{"compound": "orthorhombic Co6Hf3B3Si2Ge", "space_group": "Fmm2", "method": "GGA-PBEsol", "remark": "doubtful: it relaxed to a cell whose proportions differ from the given one's by over 8%", "conventional cell volume (60 atoms) [Å³]": 692.9}
{"compound": "orthorhombic CdBaF4", "space_group": "Cmc2_1", "method": "r2SCAN+rVV10", "conventional cell volume (24 atoms) [Å³]": 397.9, "volume per atom [Å³]": 16.58}
{"compound": "Cd2Sn2Se3Te", "space_group": "P4mm", "method": "GGA-PBEsol", "unit-cell volume [Å³]": 204.6, "number of atoms in the cell": 8, "volume per atom [Å³]": 25.57}
{"compound": "tetragonal PoSe", "space_group": "P4/mmm", "method": "PET-MAD-S 1.6 (machine-learned potential)", "unit-cell volume [Å³]": 59.37, "number of formula units Z": 1}
{"compound": "monoclinic InHgCuTe3", "space_group": "Cm", "method": "GGA-PBEsol", "cell volume V [Å³]": 373.5, "number of formula units Z": 2}
{"compound": "trigonal In3As2S", "space_group": "P-3m1", "method": "HSE", "conventional cell volume [Å³]": 134.9, "number of atoms in the cell": 6, "volume per atom [Å³]": 22.48}
{"compound": "Rb2SiTe3", "space_group": "C2/m", "method": "r²SCAN", "cell volume [Å³]": 1011, "number of formula units Z": 4}
{"compound": "TaNS", "space_group": "Pmmn", "method": "r2SCAN+D4", "cell volume [Å³]": 105.2, "number of formula units Z": 2}
{"compound": "monoclinic Pd2P2O7", "space_group": "C2/m", "method": "r²SCAN", "unit cell volume (22 atoms) [Å³]": 330.2}
{"compound": "orthorhombic NiEu2BaO5", "space_group": "Immm", "method": "MACE-MPA-0 (machine-learned potential)", "unit cell volume [Å³]": 262.6, "number of formula units Z": 2}
{"compound": "tetragonal SnIn3", "space_group": "I4/mmm", "method": "GGA-PBEsol", "cell volume V [Å³]": 206.2, "number of atoms in the cell": 8}
{"compound": "tetragonal Ca4GeTeSe4", "space_group": "I4/m", "method": "r²SCAN", "unit cell volume (Z = 2) [Å³]": 535.1}
{"compound": "In2AlTeSe2", "space_group": "Cm", "method": "r2SCAN+D3(BJ)", "unit-cell volume (24 atoms) [Å³]": 721.0}
{"compound": "TiCu2Zn", "space_group": "Fm-3m", "method": "r²SCAN", "unit cell volume (16 atoms) [Å³]": 209.0, "volume per atom [Å³]": 13.06}
{"compound": "zinc-blende ZnS", "space_group": "F-43m", "method": "PBEsol+D3(BJ)", "cell volume V [Å³]": 152.5, "number of formula units Z": 4}
{"compound": "HgZnGeS4", "space_group": "I-4", "method": "r²SCAN", "conventional cell volume [Å³]": 316.5, "number of formula units Z": 2, "volume per atom [Å³]": 22.61}
{"compound": "SrMg2TeO6", "space_group": "R-3", "method": "r²SCAN", "unit cell volume (hexagonal axes) [Å³]": 380.7, "number of formula units Z": 3}
{"compound": "monoclinic SnGeSe2", "space_group": "P2_1/m", "method": "rev-vdW-DF2", "cell volume V [Å³]": 204.7, "number of formula units Z": 2, "volume per atom [Å³]": 25.59}
{"compound": "cubic SnRh7", "space_group": "Fm-3m", "method": "HSE12s", "unit cell volume [Å³]": 449.1, "number of atoms in the cell": 32}
{"compound": "tetragonal Ho2O2Te", "space_group": "I4/mmm", "method": "r2SCAN+rVV10", "unit-cell volume [Å³]": 184.6, "number of formula units Z": 2, "volume per atom [Å³]": 18.46}
{"compound": "C40 TaSi2", "space_group": "P6_222", "method": "GGA-PBE", "volume of the unit cell [Å³]": 131.9, "number of atoms in the cell": 9, "volume per atom [Å³]": 14.66}
{"compound": "ZrSe5", "space_group": "Cmcm", "method": "r2SCAN+rVV10", "unit cell volume [Å³]": 631.9, "number of formula units Z": 4, "volume per atom [Å³]": 26.33}
{"compound": "orthorhombic CoTaSi2", "space_group": "Pmmm", "method": "GGA-PBEsol", "unit cell volume [Å³]": 51.77, "number of formula units Z": 1}
{"compound": "orthorhombic SnCuScS3", "space_group": "Ama2", "method": "PET-OMat-S (machine-learned potential)", "volume of the conventional unit cell [Å³]": 482.8, "number of atoms in the cell": 24}